Calculated properties

As measured, ZnTe (sphalerite, F-43m) has a band gap of 2.25 eV (at Γ). GW (G0W0 from PBE) predicts that ZnTe (P3̄m1) has a computed lowest direct bandgap of 1.718 eV. r²SCAN gives CaCuGeO₄·H₂O (P2₁/c) a shortest O–H distance of 0.99 Å, a shortest Ge–O distance of 1.74 Å, a shortest Cu–O distance of 1.91 Å and a shortest Ca–O distance of 2.31 Å. r²SCAN with HSE06 band edges predicts that N substituting for O (N_O) in Al₂SiO₅ (Pnnm) (site 4g at 0.42 0.64 0, in the growth that favours it most) (remark: further charges may be stable) has a ΔHf (EF = E_VBM + Eg/2) of 1.86 eV. HSE06 gives Cs₃Sc₂NpS₆ (C2/m) a computed Eg (direct) of 1.60 eV. r²SCAN predicts that FeIrPt₆ (I4/mmm) (+2% biaxial strain in the (001) plane, other dimensions held) has a computed energy band gap of 0.00 eV. r²SCAN+rVV10 gives Sn₅SbTe₄ (R3̄m) a bulk elastic modulus of 49 GPa. r²SCAN gives Ca₂InOsO₆ (P2₁/c) an elastic stiffness constant C46 of 0.8 GPa. r²SCAN predicts that ErZnGa (P6₃mc) has a g(EF) of 0.12 per eV per atom. r²SCAN predicts that WPt₈ (I4/mmm) has a real part of the dielectric function at 633 nm of -12 and an imaginary part of the dielectric constant at a wavelength of 633 nm of 39. r²SCAN gives VRuRhAl (F4̄3m) a shortest Ru–Al distance of 2.59 Å, a shortest V–Rh distance of 2.59 Å and a shortest V–Ru distance of 2.59 Å. r²SCAN shifted to the HSE06 gap predicts that alpha-BaZr(PO₄)₂ (C2/m) has a long-wavelength refractive index of 1.68, a clamped-ion dielectric permittivity ε(∞) of 2.81, a refractive index at a wavelength of 589 nm of 1.69, a static electronic birefringence of 0.042, a birefringence at 589 nm of 0.045 and an Abbe number (νd) of 54. r²SCAN+rVV10 shifted to the HSE06 gap predicts that K₂CrS₃ (C2/c) has a long-wavelength refractive index of 2.47, a clamped-ion dielectric permittivity ε(∞) of 6.09, a refractive index at a wavelength of 589 nm of 2.70, a static electronic birefringence of 0.429, a birefringence at 589 nm of 0.718 and a direct-transition absorption onset at α = 1 × 10⁴ cm⁻¹ of 1.23 eV. r²SCAN predicts that an ultrathin sheet of Sn₂Ge₂S₃Se₅ (remark: doubtful) has an electron affinity of 5.70 eV. r²SCAN predicts that Sc2Cr2C3 (C2/m) has an unsigned quadrupole coupling constant (QCC) of Cr of 13.6 MHz and a maximum chromium nuclear quadrupole resonance (NQR) frequency of 7.06 MHz. r²SCAN gives ScZrTc₄ (P3̄m1) a magnetic moment per atom of 0.00 μ_B/atom. r²SCAN gives SrCaCd2 (Fm-3m) (on the lattice of SrCaAg2) a softest optical mode frequency at q = 0 (negative if unstable) of 70.19 1/cm, a dimensionless electron–phonon coupling λel-ph of 0.358 and a conduction-electron mean free path at 300 K of 8.150 nm.